Compound  Symmetry  Functional  Remark  Result
BaZnOS  Cmcm  r²SCANh  -  volume of the unit cell 311.4 Å³; number of formula units Z 4
Co6ZrSi4  P-6m2  GFN1-xTB (tight binding)  -  volume of the unit cell (Z = 1) 137.9 Å³
GaAl2As2Sb  I-4m2  PBEsol  -  volume of the unit cell 297.7 Å³; number of formula units Z 2
NaH2N  P-421m  r²SCAN+D3(BJ)  -  volume of the unit cell 74.21 Å³; number of formula units Z 2
Sr3CdO  P4/mmm  r2SCAN  -  volume of the unit cell 141.9 Å³; number of formula units Z 1; volume per atom 28.39 Å³
PbSnSeTe  P4/mmm  LDA  -  volume of the unit cell 116.1 Å³; number of atoms in the cell 4
ordered Hf0.5Zr0.5S2  Cmmm  PET-OMAD-S (machine-learned potential)  -  volume of the unit cell 267.5 Å³; number of atoms in the cell 12; volume per atom 22.30 Å³
LaMn2AuTe2O12  P-1  r²SCAN+U  -  volume of the unit cell (18 atoms) 244.3 Å³
CsAuO  Cmcm  r²SCAN+rVV10  -  volume of the unit cell (Z = 4) 350.5 Å³
Sr2AgPdNi2Au6  C2  PBEsol  -  volume of the unit cell (24 atoms) 455.3 Å³
BaSrAu3  Amm2  PET-OMAD-S (machine-learned potential)  -  volume of the unit cell (Z = 4) 558.6 Å³
Sn2Cd2Se3Te  Pmmm  PBE  -  volume of the unit cell (8 atoms) 215.8 Å³
Cs2BaZn2S4  C2/m  HSE06  -  volume of the unit cell (Z = 2) 549.3 Å³
CuInAl  F-43m  PBEsol  -  volume of the unit cell 215.9 Å³; number of atoms in the cell 12
laitakarite (Bi4Se3)  -  SevenNet-0+D3(BJ) (machine-learned potential)  -  volume of the unit cell (hexagonal axes) 632.1 Å³; number of formula units Z 3; volume per atom 30.10 Å³
LiAu2SbI6  P4/m  SevenNet-l3i5+D3(BJ) (machine-learned potential)  doubtful: it relaxed to a cell whose proportions differ from the given one's by over 8%  volume of the unit cell 343.5 Å³; number of formula units Z 1; volume per atom 34.35 Å³
Mg4ZnHgO6  C2/m  PBEsol+D3(BJ)  -  volume of the unit cell (Z = 2) 242.4 Å³; volume per atom 10.10 Å³
K2TlAgF6  Fm-3m  r2SCAN  -  volume of the unit cell (40 atoms) 724.0 Å³
Ce2UTaN6  P21/c  r2SCAN  -  volume of the unit cell (20 atoms) 273.0 Å³; volume per atom 13.65 Å³
pseudowollastonite-type SrSiO3  -  r2SCAN  -  volume of the unit cell (60 atoms) 894.0 Å³; volume per atom 14.90 Å³
La2TiGaS6  Fm-3m  SevenNet-l3i5 (machine-learned potential)  -  volume of the unit cell (40 atoms) 849.9 Å³; volume per atom 21.25 Å³
SrCaMgAs2  Cmc21  r²SCAN+rVV10  -  volume of the unit cell (20 atoms) 525.6 Å³; volume per atom 26.28 Å³
Hf2GaN  R3m  optB88-vdW  -  volume of the unit cell (hexagonal axes) 186.6 Å³; number of atoms in the cell 12
Hf2CN  Imma  PBEsol  -  volume of the unit cell (Z = 8) 376.8 Å³
TeSe  P63/mmc  PBEsol  -  volume of the unit cell 99.70 Å³; number of formula units Z 2
GaSiO3  P-31m  r2SCAN  -  volume of the unit cell (10 atoms) 114.2 Å³
NbIr  P4/mmm  OFR2  -  volume of the unit cell 31.36 Å³; number of formula units Z 1
TaNbN2  Cm  PET-OMat-S (machine-learned potential)  -  volume of the unit cell 264.8 Å³; number of atoms in the cell 24; volume per atom 11.03 Å³
AlGaSb2  P-4m2  r2SCAN  -  volume of the unit cell 116.3 Å³; number of formula units Z 1
NbW2MoC4  Cmm2  LDA  -  volume of the unit cell 166.1 Å³; number of atoms in the cell 16
Cd6SeSTe4  Cm  LDA  -  volume of the unit cell (Z = 2) 739.4 Å³; volume per atom 30.81 Å³
CdSe  P3121  rMS-RPBEl  -  volume of the unit cell (Z = 3) 157.6 Å³